Simulation summary

compound, space group, case, theory, remark, result
Ba₃PtS₂, Immm, -, r²SCAN+rVV10, -, barium 5p occupation number per atom 6.0; mean energy of the filled barium 5p states measured from the valence band edge -11.75 eV; platinum 5d occupation number per atom 9.7; mean energy of the filled platinum 5d states measured from the valence band edge -0.65 eV; sulfur 3p occupation number per atom 5.4; mean energy of the filled sulfur 3p states measured from the valence band edge -1.00 eV
Zn₃SSeTe, Imm2, -, Stillinger-Weber (force field), -, volume per atom 23.8 Å³/atom
Cr₂FeAl, Pmmm, "+2.4% biaxial strain in (001), no Poisson relaxation", r2SCAN, -, frequency of the lowest Γ-point optical mode (negative values denote imaginary frequencies) 124.8 cm⁻¹
NiAl(110) on TiSi(110) (FeB structure), -, -, r²SCAN+rVV10, -, interfacial work of separation 2.73 J/m²; adhesion energy Wad (capped at twice the metal's surface energy) 2.73 J/m²; contact angle (CA) 69 degrees; separation between the metal and substrate slabs 1.73 angstrom
Na₃Sr₂EuSb₂As, Amm2, -, r²SCAN+rVV10, -, nearest-neighbour bond length d(Na–As) 3.01 angstrom; nearest-neighbour bond length d(Na–Sb) 3.15 angstrom; nearest-neighbour bond length d(Eu–As) 3.18 angstrom; nearest-neighbour bond length d(Sr–As) 3.27 angstrom
ordered Mg₀.₅Cd₀.₅Se, P4̄m2, V_{Mg}, HSE06, further charges may be stable, (2+/0) transition level above the valence band 0.75 eV; (2+/0) transition level below the conduction band 1.74 eV; (0/2-) transition level above the valence band 1.14 eV; (0/2-) transition level below the conduction band 1.36 eV
"junction between GeSn (Sn fraction 0.03125) and AlAs, pseudomorphic on GaAs(110)", -, -, HSE06+SOC, -, VBO (Ge₀.₉₆₈₇₅Sn₀.₀₃₁₂₅ − AlAs) 1.333 eV; calculated bandgap of Ge₀.₉₆₈₇₅Sn₀.₀₃₁₂₅ 0.579 eV; calculated bandgap of AlAs 1.969 eV
CuMn₂(PO₄)₂, P1̄, -, r²SCAN+U and HSE06, -, strongest IR peak position 952 cm⁻¹; absolute infrared intensity of the most intense band 1962 km/mol; sum of IR intensities 8135 km/mol; maximum polar-mode LO frequency ωLO 1161 cm⁻¹